Computed values

## RbSr2BiO5 (P2_1/c), (301) face
r2SCAN+rVV10 results
surface ionization energy: 4.53 eV

## NbSe3 (P2_1/m)
r2SCAN+rVV10 results
unscreened plasma energy of free electrons: 4.69 eV
least unscreened plasma energy over polarisations: 1.57 eV
lowest plasmon: 20.98 eV
sunlight absorbed by an opaque piece: 56 %
width of hyperbolic range: 0.76 eV